Ni2CuSn (No. 194)
functional: HSEsol
volume of the conventional unit cell: 107.9 Å³
number of formula units Z: 2
volume per atom: 13.48 Å³

BiMnS2Br (C2/m)
functional: r2SCAN
volume of the conventional unit cell (20 atoms): 474.8 Å³

In2SbAsSn2S2 (No. 6)
functional: SevenNet-l3i5 (machine-learned potential)
conventional cell volume: 244.1 Å³
number of formula units Z: 1
volume per atom: 30.51 Å³

W5S6Se4 (Cm)
functional: r2SCAN+D3(BJ)
cell volume V: 572.0 Å³
number of formula units Z: 2
volume per atom: 19.07 Å³

SrAuSn2 (No. 63)
functional: SevenNet-0 (machine-learned potential)
unit-cell volume (16 atoms): 458.3 Å³

Cr2WO6 (No. 60)
functional: r2SCAN+U+rVV10
cell volume V: 372.2 Å³
number of atoms in the cell: 36
volume per atom: 10.34 Å³

BaLaNiBiO6 (Cm)
functional: PBEsol
conventional cell volume (20 atoms): 269.9 Å³
volume per atom: 13.49 Å³

TaSb (No. 194)
functional: PBE
unit cell volume: 92.30 Å³
number of atoms in the cell: 4
volume per atom: 23.08 Å³

Cd2Si2AsP3 (No. 5)
functional: r2SCAN+rVV10
cell volume V (16 atoms): 346.6 Å³

Sb8Se9 (No. 166)
functional: r2SCAN+rVV10
unit cell volume (hexagonal axes, 51 atoms): 1417 Å³

LuScTa2O8 (No. 8)
functional: PBE
unit cell volume (Z = 2): 350.3 Å³

CsCl-type MgPd (Pm-3m)
functional: PBE
unit-cell volume: 32.29 Å³
number of atoms in the cell: 2

Fe4AsPCl2 (No. 99)
functional: PBE+D3(BJ)
volume of the conventional unit cell: 272.2 Å³
number of atoms in the cell: 16
volume per atom: 17.01 Å³

Y2PtAl3 (No. 166)
functional: r2SCAN
unit-cell volume (hexagonal axes, 18 atoms): 347.4 Å³
volume per atom: 19.30 Å³

HfTa2NbC4 (P4/mmm)
functional: mBEEF
cell volume (8 atoms): 89.73 Å³

silica (No. 87)
functional: r2SCAN
cell volume (Z = 8): 225.6 Å³

CdInAlTe4 (No. 82)
functional: HSE06
unit cell volume: 490.6 Å³
number of formula units Z: 2

La2AgF8 (No. 12)
functional: HSE12
volume of the unit cell (Z = 2): 376.1 Å³
volume per atom: 17.10 Å³

HfNi2Si2 (No. 139)
functional: PBEsol
volume of the conventional unit cell (10 atoms): 132.3 Å³

KLaPuCl6 (No. 163)
functional: r2SCAN+U
unit cell volume: 620.5 Å³
number of formula units Z: 2

Hg3SbS4 (P-43m)
functional: PBEsol
unit cell volume: 219.5 Å³
number of atoms in the cell: 8

Be5Sc (No. 191)
functional: r2SCAN
volume of the conventional unit cell (6 atoms): 62.62 Å³

Ca3Ce2HfN6 (No. 12)
functional: r2SCAN
volume of the conventional unit cell: 353.8 Å³
number of atoms in the cell: 24

half-Heusler yttrium palladium bismuthide
functional: r2SCAN
unit-cell volume (12 atoms): 298.9 Å³
volume per atom: 24.91 Å³

ordered In0.125Al0.875N (No. 8)
functional: PBEsol
cell volume (32 atoms): 353.1 Å³

AgAuRu2Se5 (No. 14)
functional: r2SCAN+rVV10
unit-cell volume: 1377 Å³
number of atoms in the cell: 72

In3NP2 (No. 156)
functional: PBEsol
volume of the conventional unit cell: 131.4 Å³
number of atoms in the cell: 6

Cs2AgSbCl6 double perovskite (Fm-3m)
functional: PBE
unit-cell volume: 1273 Å³
number of atoms in the cell: 40

Ga4Al2SbPAs4 (No. 5)
functional: PBEsol
cell volume V (Z = 2): 557.4 Å³

SrMg2SiH2 (No. 164)
functional: r2SCAN
cell volume (Z = 1): 114.6 Å³

Cd4Se3S (No. 31)
functional: r2SCAN
cell volume V: 447.2 Å³
number of formula units Z: 2
volume per atom: 27.95 Å³

WOI4 (P-1)
functional: vdW-DF2
conventional cell volume: 211.6 Å³
number of atoms in the cell: 6